Calculations on electrons trapped by the film itself in melt-quenched amorphous Al40O60 with HSE06 (remark: this method failed its lab check; a learned potential made the glass) yield a σ[ε(-1/-2)] over sites, level referenced to the VBM of 0.51 eV and a σ[ε(0/-2)] over sites, level referenced to the VBM of 0.34 eV.

With HSE06, we obtain for Zn_Si in melt-quenched amorphous Si42.86N57.14 (at.%) (remark: this method failed its lab check in oxides; a learned potential made the glass; the carrier often lies away from the defect) a σ[ε(0/-1)] over sites, level referenced to the VBM of 0.23 eV and a σ[ε(0/-2)] over sites, level referenced to the VBM of 0.22 eV.